According to r2SCAN, Mn$_4$Ir$_3$PtSn$_4$ (space group P$\bar{4}$3m) (remark: not the ground state) has a net moment m per formula unit of 15.51 Bohr magnetons.
According to r²SCAN+rVV10, RuOF$_3$ (space group Immm) has a magnetic moment of 0.00 μB per formula unit.
At the r²SCAN+rVV10 level, Bi2TeSe5 (space group I4/mmm) shows a net magnetic moment of 0.00 μB per formula unit.
At the HSEsol level, AgP$_2$VSe$_6$ (space group C2) shows a total magnetic moment of 2.0 μB per formula unit.
At the PBE level, Ca2CrSbO6 (space group P21/c) shows a magnetic moment of 3.0 μB per formula unit.
At the r²SCAN+U level, Mn2Sn3O8 (space group P63mc) shows a magnetic moment per formula unit of 0.00 μB.
At the r2SCAN level, Zr3TiSn2 (space group Ibam) shows a magnetic moment of 0.00 μB/formula unit.
At the HSE06 level, FeTl$_3$ (space group P4$_2$/mnm) (remark: another spin order may be lower) shows a net moment per formula unit of 2.98 μB.
At the r2SCAN level, Li$_7$SrCo$_{10}$Al$_{12}$ (space group Amm2) (remark: the magnetic order is undecided) shows a net moment m per formula unit of 2.18 Bohr magnetons.
At the SOGGA11 level, Zr$_4$FeRu$_3$Co$_{16}$ (space group P$\bar{4}$3m) (remark: another spin order may be lower) shows a total spin moment per formula unit of 26.45 μB.
At the r²SCAN+U level, In$_3$VO$_6$ (space group R$\bar{3}$) shows a net moment of 2.0 μB/formula unit.
According to HSE06, LaSnO (space group R-3m) has a magnetic moment per formula unit of 0.00 μB.
According to r2SCAN, CdAlBO4 (space group I-4) has a magnetic moment of 0.00 μB per formula unit.
At the PBEsol+SOC level, GdHg (space group Pm$\bar{3}$m) shows a net moment per formula unit of 7.39 μB.
At the HSE06 level, HfZnP2 (space group P3m1) shows a net magnetic moment of 0.00 μB per formula unit.
At the r2SCAN level, Fe$_2$VGa (space group P4/mmm) shows a net moment m per formula unit of 0.00 Bohr magnetons.
At the HSE06 level, Co$_2$Pt$_4$AuPd (space group P4mm) (remark: another spin order may be lower) shows a total spin moment of 5.65 μB/formula unit.
At the r2SCAN level, Rb$_5$TaCu$_2$P$_4$ (space group P$\bar{1}$) shows a magnetic moment of 0.00 μB/formula unit.
At the r2SCAN level, Ni$_3$Be$_2$Zn (space group P4/mmm) shows a net moment per formula unit of 0.00 μB.
According to r2SCAN, La$_2$Y$_5$Ac$_4$ScO$_{18}$ (space group P2$_1$/c) has a total magnetic moment of 0.00 μB per formula unit.
According to PBE, NaBaSb (space group P-62m) has a magnetic moment of 0.00 μB/formula unit.
At the rev-vdW-DF2 level, CuCrP$_2$S$_6$ (space group C2) (remark: other calculations of this phase find no net moment) shows a total magnetic moment of 3.0 μB/formula unit.
According to HSE06, K$_8$SrCaW$_4$ReO$_{20}$(AsO$_4$) (space group R3) has a magnetic moment of 0.00 μB per formula unit.
According to r²SCAN+rVV10, TlCuF5 (space group C2/c) has a net magnetic moment of 0.00 μB/formula unit.